Cd2ZnMgTe4 (space group Cm, monoclinic)
functional: r²SCAN
cell volume: 529.8 Å³
number of formula units Z: 2

rhombohedral NaN3
functional: HSE06
cell volume (hexagonal axes, Z = 3): 178.4 Å³

Cu2InNi (space group I-4m2, tetragonal)
functional: r2SCAN+rVV10
cell volume V (Z = 2): 105.3 Å³
volume per atom: 13.16 Å³

Ga8TeSSe6 (space group Cm, monoclinic)
functional: r2SCAN+D3(BJ)
cell volume V: 794.7 Å³
number of formula units Z: 2